According to DFT (r2SCAN), Nb2Ga3 (Fdd2) has a real dielectric function ε1(633 nm) of 5.4 and an imaginary relative permittivity (2nk) at 633 nm of 19.

At the r²SCAN+rVV10 level, Rb3PaNp2Te6 (#12) shows a Rb 4p orbital occupancy per atom of 6.0, a band center ε_4p − EF of occupied Rb states of -12.72 eV, a Pa 6d orbital occupancy per atom of 2.3, a Pa 5f orbital occupancy per atom of 2.0, a band center ε_5f − EF of occupied Pa states of -0.79 eV and a Np 6d orbital occupancy per atom of 2.0.